First-principles data

[GFN1-xTB (tight binding)] fcc Nb: unit-cell volume = 76.95 Å³, number of atoms in the cell = 4, volume per atom = 19.24 Å³
[r²SCAN] MgCd2(PO4)2 [P-1]: unit-cell volume = 162.8 Å³, number of atoms in the cell = 13
[PBE] NiPt2TiSi4 [#6]: cell volume = 118.4 Å³, number of formula units Z = 1, volume per atom = 14.80 Å³
[PET-OMat-S (machine-learned potential)] Ca [#139]: unit cell volume (2 atoms) = 84.11 Å³
[PBEsol] rhombohedral Hg: conventional cell volume (hexagonal axes, 3 atoms) = 70.97 Å³
[r²SCAN+rVV10] AlTe [P2/m]: cell volume = 259.0 Å³, number of atoms in the cell = 8, volume per atom = 32.38 Å³
[r²SCAN+SOC] Ti4In2CO [P-3m1]: cell volume V = 117.2 Å³, number of formula units Z = 1
[PBEsol] SnHf2GeO8 [#35]: cell volume V = 279.2 Å³, number of formula units Z = 2
[r²SCAN+U] Mn2Ca3Ge3O12 garnet [#88]: volume of the conventional unit cell = 1878 Å³, number of formula units Z = 8
[HSE06] VTa3C2P2 [#164]: volume of the conventional unit cell (Z = 2) = 203.7 Å³
[PBEsol] Mo3Hf2N4 [#164]: cell volume = 102.0 Å³, number of formula units Z = 1
[r²SCAN] Mg2GeO4 [#164]: conventional cell volume (Z = 2) = 153.0 Å³
[AM05] InAl3As2Sb2 [R3m]: volume of the unit cell (hexagonal axes) = 659.8 Å³, number of atoms in the cell = 24
[SCAN+rVV10] ZrTe2 [#166]: volume of the conventional unit cell (hexagonal axes, 18 atoms) = 567.3 Å³
[r²SCAN+rVV10] Hf2ThS6 [#162]: conventional cell volume (9 atoms) = 223.9 Å³
[PBEsol] Zn3Sc2O6 [R3m]: cell volume V (hexagonal axes) = 400.1 Å³, number of formula units Z = 3
[r²SCAN] CuAu2 [#139]: conventional cell volume (Z = 2) = 93.38 Å³, volume per atom = 15.56 Å³
[r²SCAN] In3ScLa2 [#123]: unit cell volume = 167.3 Å³, number of formula units Z = 1
[PBEsol] BiEu2Na3S6 [#12]: unit cell volume (24 atoms) = 556.1 Å³
[r²SCAN] NiGd3 [#62]: volume of the conventional unit cell (Z = 4) = 436.5 Å³
[MACE-MPA-0 (machine-learned potential)] NbYBa2O6 [#225]: conventional cell volume = 626.9 Å³, number of atoms in the cell = 40
[SevenNet-0 (machine-learned potential)] Ba2SH2 [#164]: volume of the conventional unit cell = 132.1 Å³, number of formula units Z = 1
[r²SCAN] AlTlPAs [#160]: unit cell volume (hexagonal axes, Z = 6) = 602.6 Å³
[r²SCAN+rVV10] U3PbCs3Se8 [#166]: cell volume V (hexagonal axes, 45 atoms) = 1580 Å³
[PET-OMAD-S (machine-learned potential)] C40 VSi2 [P6222]: unit cell volume = 112.0 Å³, number of atoms in the cell = 9
[r²SCAN] ZnMg [#51]: volume of the conventional unit cell (4 atoms) = 68.80 Å³
[PBEsol] MnNaCsCl4Br2 [#119]: unit-cell volume (18 atoms) = 491.2 Å³
[r²SCAN] NbCu2YSr2O8 [#123]: unit cell volume = 174.4 Å³, number of atoms in the cell = 14
[SOGGA] Al4ScY [#216]: unit-cell volume = 450.4 Å³, number of formula units Z = 4, volume per atom = 18.77 Å³
[HSEsol] TiZn2O4 [#148]: unit cell volume (hexagonal axes, 126 atoms) = 1702 Å³, volume per atom = 13.51 Å³
[r²SCAN+rVV10] TlLiSb2 [#123]: cell volume (4 atoms) = 100.9 Å³, volume per atom = 25.22 Å³
[MS2] rock salt HfN [#225]: volume of the conventional unit cell (Z = 4) = 90.86 Å³